DFT results

Within r²SCAN, Na2AsH (space group No. 107) is found to have an a of 5.125 Å, a cell parameter along the c axis of 6.561 Å, a density ρ of 2.350 g/cc and a nearest-neighbor distance averaged over all atoms of 2.053 Å.

Within r²SCAN, Ta2W5 (space group No. 12) (+3% biaxial strain in the (001) plane) is found to have an a of 9.913 Å, a cell parameter along the b axis of 4.664 Å, a cell parameter along the c axis of 5.186 Å, a density ρ of 17.83 g/cc, a nearest-neighbor distance averaged over all atoms of 2.742 Å and a shortest Ta nearest-neighbour distance of 2.771 Å.

Within GGA-PBEsol, YFeB (space group No. 129) (at 8 GPa) is found to have an a of 3.491 Å, a cell parameter along the c axis of 6.775 Å, a density ρ of 6.256 g/cc, a nearest-neighbor distance averaged over all atoms of 2.256 Å and a volume change of -11.52 %.

PbSi2Ge3 (space group No. 20) was studied in r²SCAN, where its a equals 5.804 Å, its cell parameter along the b axis equals 17.28 Å, its cell parameter along the c axis equals 5.775 Å, its density ρ equals 5.518 g/cc and its nearest-neighbor distance averaged over all atoms equals 2.455 Å.

InCuGa2O4 (space group No. 12) was studied in r²SCAN, where its a equals 25.33 Å, its cell parameter along the b axis equals 2.957 Å and its cell parameter along the c axis equals 5.164 Å.

Within r²SCAN, a substitutional zinc impurity at the gold site (Zn_Au) in TiAu2 (space group No. 139) (1 in 18) is found to have an a of 3.429 Å, a cell parameter along the c axis of 8.572 Å, a mean distance between the dopant and its 10 nearest neighbours of 2.805 Å and a relative variation of the volume per atom of -0.430 %.

W3VS6Se2 (space group No. 156) was studied in rVV10, where its a equals 3.251 Å, its cell parameter along the c axis equals 25.12 Å, its density ρ equals 6.882 g/cc and its nearest-neighbor distance averaged over all atoms equals 2.450 Å.

Within r²SCAN, V6Ru7 (space group R-3m) (-1.5% uniaxial strain along [0001]) is found to have an a of 4.791 Å, a cell parameter along the c axis of 26.24 Å, a density ρ of 9.677 g/cc, a nearest-neighbor distance averaged over all atoms of 2.488 Å, a shortest Ru nearest-neighbour distance of 2.371 Å and a longest Ru bond length in the first coordination shell of 3.013 Å.

HgZn3SeTe3 (space group R3m) was studied in r²SCAN, where its a equals 4.321 Å, its cell parameter along the c axis equals 42.59 Å, its density ρ equals 6.212 g/cc, its nearest-neighbor distance averaged over all atoms equals 2.604 Å, its shortest Zn nearest-neighbour distance equals 2.453 Å and its longest Zn bond length in the first coordination shell equals 2.650 Å.